First-principles data

At the r2SCAN level, YBiO₄ in P2/c shows a dNN(Bi–O) of 2.03 Å and a dNN(Y–O) of 2.30 Å.
At the r2SCAN level, Rb₂PtF₆ in P-3m1 shows a root-mean-square displacement of Rb along one axis at 298 K of 0.134 Å, a root-mean-square displacement of Pt along one axis at 298 K of 0.105 Å and a root-mean-square displacement of F along one axis at 298 K of 0.144 Å.
At the r2SCAN level, Zr5Al3C in P63/mcm shows a Fermi-level DOS projected onto Zr 4d orbitals (per eV per Zr atom) of 0.91, a Fermi-level DOS projected onto Al 3p orbitals (per eV per Al atom) of 0.34 and a Fermi-level DOS projected onto C 2p orbitals (per eV per C atom) of 0.18.
According to r2SCAN, Ti₃GaN (100) in P4/mbm (14.1 Å film) has a surface energy σ of 2.2 J/m^2.